compound, space group, case, theory, result
Pd7PtIn2Al2, No. 6, -, r2SCAN, incompressibility 161 GPa
BaMgZn2Ga, No. 44, -, r2SCAN, ρλ figure of merit along the worst transport axis 17.0 ×10⁻¹⁶ Ω m²
Sr2CoNbO6, Fm-3m, "(111) surface, ending in half a plane of Co over SrO3, from the bulk band edges", HSE06, VBM depth below vacuum 5.88 eV
Zr6P2S, C2/m, -, r2SCAN, N_4d(EF) of Zr in states/(eV·Zr atom) 0.93; N_3p(EF) of P in states/(eV·P atom) 0.080; N_3p(EF) of S in states/(eV·S atom) 0.064
Ti2CrAu, P4/mmm, -, r2SCAN, electronic density of states N(EF) with SO coupling 0.75 per eV per atom
C8H8O, No. 14, -, r2SCAN+rVV10, hole effective mass mh* at 10° from the (100) normal 29 m_e
Mg2Au3Ga, No. 164, -, r2SCAN, incompressibility 97 GPa
CoAg3Cu2, No. 12, -, PBEsol, heat of formation 0.22 eV atom⁻¹
C4H4CuO6, P21212, -, r2SCAN+rVV10, hull distance 160 meV per atom; cohesive energy 4.91 eV atom⁻¹; crystal density 2.73 g/cm3
Y2Pt5Si2, P4/mmm, -, r2SCAN, G 58.1 GPa; modulus of elasticity in tension 156 GPa; ν 0.34; crystal density 13 g/cm3; bulk modulus under hydrostatic loading 166 GPa; universal anisotropy index A^U 0.67
MgGa2SnN4, No. 121, -, r2SCAN+rVV10, "a-axis lattice thermal conductivity at 300 K (r2SCAN, phonon BTE) 69.81 W/(m K); lattice thermal conductivity along the b axis at 300 K (BTE, r2SCAN) 69.81 W/(m K); lattice thermal conductivity along [001] at 300 K obtained by solving the BTE with r2SCAN force constants 70.07 W/(m K); κ-weighted median phonon MFP (r2SCAN, BTE, 300 K) 315.1 nm; isotope-pure κph at T = 300 K, averaged over directions (BTE, r2SCAN) 77.91 W/(m K); four-phonon contribution to the total scattering rate of heat-carrying phonons at 300 K (BTE, r2SCAN) 2.6 %"
ZrIn3, I4/mmm, +1.2% biaxial strain in the (001) plane, PBEsol, wavenumber of the lowest-lying optical phonon at the Brillouin zone centre (negative if imaginary) 77.58 1/cm